Simulation summary

Formula & Symmetry & Case & Theory & Remark & Result & lab value \\
\hline
Sr$_2$InGeTe$_5$ & Cmc2$_1$, No. 36 & - & r2SCAN+rVV10 & - & DOS(E$_F$) (with SOC) 0.28 per eV per atom & - \\
mullite-type PbAlO(BO$_3$) & - & - & RPBE & - & calculated E$_{gap}$ 3.35 eV & - \\
CuMg2Co3O8 & R3m & - & r2SCAN+U and HSE06 & - & maximum TSM electromechanical coupling k² 0.3 %; maximum e$_{31}$,f of a clamped film 0.18 C m⁻²; maximum energy harvesting figure of merit 0.27 GPa & - \\
La3ZnAlS7 & P63 & H interstitial & r2SCAN with HSE06 band edges & - & (+/-) charge transition level above the VBM 1.94 eV; (+/-) charge transition level below the CBM 1.37 eV & - \\
B-Ta$_2$O$_5$ & - & (001) in-plane biaxial strain of -1.5% & HSE06 & - & calculated E$_{gap}$ 4.81 eV & Ta2O5 (phase not stated): band gap 4.0 eV (n-type) \\
HfNiCu & Cmcm & - & r²SCAN & - & electronic density of states at the Fermi level N(E$_F$) 0.46 per eV per atom & - \\
elpasolite Rb$_2$KScF$_6$ & Fm-3m, No. 225 & - & r²SCAN & - & energy above the convex hull 10 meV atom⁻¹; energy of cohesion 4.72 eV/atom; mass density 3.34 g/cm^3 & - \\
hexagonal La$_2$O$_3$ & - & C dopant on a La site (CLa) & HSE06 & C_La(-3) can rearrange into a lower defect; C_La can rearrange into a lower defect; the host may rearrange around C_La(-3) & total magnetic moment in charge state -3 2 μB & - \\
rubidium gadolinium oxide (RbGdO$_2$) & R-3m, No. 166 & - & r²SCAN & - & root-mean-square displacement of Rb along one axis at 298 K 0.110 Å; root-mean-square displacement of Gd along one axis at 298 K 0.070 Å; root-mean-square displacement of O along one axis at 298 K 0.085 Å & - \\
ordered AlAs$_{0.5}$Sb$_{0.5}$ & Pmn2$_1$, No. 31 & - & r²SCAN & - & electron effective mass m* 0.24 m₀ & - \\
gallium rhodium selenide (GaRhSe$_3$) & Pnma, No. 62 & - & r2SCAN+rVV10 & - & mean Ga on-site force constant 163 N/m; mean Rh on-site force constant 251 N/m; mean Se on-site force constant 155 N/m & - \\
CaAg$_2$Zn$_{10}$ intermetallic & Fmmm, No. 69 & - & r²SCAN & - & electronic density of states at the Fermi level N(E$_F$) 0.35 per eV per atom & - \\
Mg$_2$SiSe$_4$ & Pnma, No. 62 & Li dopant on a Mg site (LiMg) & r2SCAN+rVV10, against HSE06's band edges & - & dopant acceptor level above the VBM 0.42 eV; depth of the defect's deepest level from the nearer band edge 0.42 eV & - \\
potassium beryllium phosphide (K$_4$BeP$_2$) & R-3m, No. 166 & - & r²SCAN & - & net spin moment 0.00 μB per atom & - \\
La$_5$In$_4$Sn intermetallic & P4/mmm, No. 123 & - & r²SCAN & elastically unstable & elastic stiffness C11 42.9 GPa; elastic stiffness C12 68.1 GPa; elastic stiffness C13 45.6 GPa; elastic stiffness C33 57.7 GPa; elastic stiffness C44 31.4 GPa; elastic stiffness C66 27.7 GPa & - \\
Sc$_4$CSeS$_2$ & F222, No. 22 & - & PET-OMAD-S (machine-learned potential) & - & energy per atom referenced to the I4/mmm atomic arrangement 18.55 meV atom⁻¹ & - \\
bismuth niobium oxide (BiNbO$_4$) & Cmc2$_1$, No. 36 & - & SevenNet-l3i5 (machine-learned potential) & - & softest optical mode frequency at q = 0 (negative if unstable) -94.74 cm-1 & - \\
ordered Mo$_{0.5}$W$_{0.5}$Se$_2$ & P-6m2, No. 187 & - & r2SCAN+rVV10+SOC & - & average volume per atom 20.6 Å^3/atom & - \\
Sr$_3$ZnIn intermetallic & Cmcm, No. 63 & - & r²SCAN & - & bulk modulus K 22 GPa & - \\
ordered RuAsTe$_{0.5}$Se$_{0.5}$ & P-1, No. 2 & cell parameters taken from Fe$_2$As$_2$TeSe & r²SCAN & - & electron effective mass m* 0.82 m₀ & - \\
cesium silver vanadium oxide (CsAg$_2$VO$_4$) & I-42m, No. 121 & - & r²SCAN & - & energy above the convex hull 36 meV atom⁻¹; energy of cohesion 4.42 eV/atom; mass density 5.76 g/cm^3 & - \\
kaliochalcite (KCu$_2$H$_3$S$_2$O$_{10}$) & - & - & r2SCAN+U & - & antiferromagnetic ordering temperature 4.2 K; magnetic transition temperature from mean-field theory (MFT) 6.1 K; paramagnetic Curie temperature θ$_p$ -2.4 K; total magnon bandwidth W$_{mag}$ 4.1 meV; speed of the fastest magnons 1.3 km/s; minimum spin-wave velocity 0.69 km/s & - \\
Sb$_2$Te$_3$ & P-3m1, No. 164 & electrons & r2SCAN + spin-orbit coupling & The undoped crystal's own electrons and holes change the coefficient by 10 μV/K or more up to 10¹⁸ per cm³ at 300 K, up to 10¹⁹ at 600 K and up to 10²⁰ at 900 K, and the second set's often at heavier doping and lower temperature too. Those values hang on the gap, and on giving electrons and holes the same relaxation time. r2SCAN usually makes a gap too narrow. HSE06 gives these bands a gap of 0.16 eV & highest power factor normalised by the relaxation time at room temperature 19 ×10¹⁰ W/(m K² s); highest power factor normalised by the relaxation time at 600 K 52 ×10¹⁰ W/(m K² s) & - \\
sodium bismuth oxide (Na$_5$BiO$_5$) & C2/m, No. 12 & - & PBEsol & - & electron effective mass m* 0.37 m₀ & - \\